Computed values

double perovskite TiCoLa<sub>2</sub>O<sub>6</sub> / r²SCAN+U and HSE06 / frequency of the most intense IR-active phonon: 244 cm^-1 / IR intensity of the most intense mode: 1137 km/mol / IR intensity summed over all modes: 11687 km/mol / highest infrared-active longitudinal optical mode frequency: 677 cm^-1
TaS<sub>4</sub> (C2/c, No. 15) / r²SCAN+rVV10 and r²SCAN / frequency of the most intense IR-active phonon: 288 cm^-1 / IR intensity of the most intense mode: 53.5 km/mol / IR intensity summed over all modes: 218 km/mol / highest infrared-active longitudinal optical mode frequency: 525 cm^-1
AlF<sub>3</sub> (P4/mbm, No. 127) / r2SCAN / frequency of the most intense IR-active phonon: 653 cm^-1 / IR intensity of the most intense mode: 278 km/mol / IR intensity summed over all modes: 1471 km/mol / highest infrared-active longitudinal optical mode frequency: 811 cm^-1
SnYF<sub>7</sub> (P2<sub>1</sub>/c, No. 14) / r2SCAN / frequency of the most intense IR-active phonon: 567 cm^-1 / IR intensity of the most intense mode: 405 km/mol / IR intensity summed over all modes: 2548 km/mol / highest infrared-active longitudinal optical mode frequency: 652 cm^-1
CsLiSO<sub>3</sub>·2H<sub>2</sub>O (Cm, No. 8) / r2SCAN / frequency of the most intense IR-active phonon: 3303 cm^-1 / IR intensity of the most intense mode: 2171 km/mol / IR intensity summed over all modes: 9757 km/mol / highest infrared-active longitudinal optical mode frequency: 3465 cm^-1
GdRuO4 (P-1) / r²SCAN and HSE06 / frequency of the most intense IR-active phonon: 414 cm^-1 / IR intensity of the most intense mode: 1229 km/mol / IR intensity summed over all modes: 10821 km/mol / highest infrared-active longitudinal optical mode frequency: 777 cm^-1
SrBa<sub>2</sub>TeO<sub>6</sub> (R-3, No. 148) / r2SCAN / frequency of the most intense IR-active phonon: 636 cm^-1 / IR intensity of the most intense mode: 1673 km/mol / IR intensity summed over all modes: 6565 km/mol / highest infrared-active longitudinal optical mode frequency: 712 cm^-1
Ba<sub>3</sub>Sb<sub>2</sub>S<sub>7</sub> (C2/c, No. 15) / r²SCAN+rVV10 and r²SCAN / frequency of the most intense IR-active phonon: 289 cm^-1 / IR intensity of the most intense mode: 342 km/mol / IR intensity summed over all modes: 3385 km/mol / highest infrared-active longitudinal optical mode frequency: 492 cm^-1
YbO(OH) (P21/m) / r²SCAN and HSE06 / frequency of the most intense IR-active phonon: 184 cm^-1 / IR intensity of the most intense mode: 621 km/mol / IR intensity summed over all modes: 2273 km/mol / highest infrared-active longitudinal optical mode frequency: 3809 cm^-1
GeS2 (I-42d) / r2SCAN / frequency of the most intense IR-active phonon: 372 cm^-1 / IR intensity of the most intense mode: 551 km/mol / IR intensity summed over all modes: 912 km/mol / highest infrared-active longitudinal optical mode frequency: 420 cm^-1
SrBiO2Br (Cmcm) / r2SCAN / frequency of the most intense IR-active phonon: 310 cm^-1 / IR intensity of the most intense mode: 1348 km/mol / IR intensity summed over all modes: 2804 km/mol / highest infrared-active longitudinal optical mode frequency: 583 cm^-1
Sn<sub>2</sub>FeLa<sub>6</sub>S<sub>14</sub> (P3, No. 143) / r²SCAN and HSE06 / frequency of the most intense IR-active phonon: 164 cm^-1 / IR intensity of the most intense mode: 2321 km/mol / IR intensity summed over all modes: 10846 km/mol / highest infrared-active longitudinal optical mode frequency: 403 cm^-1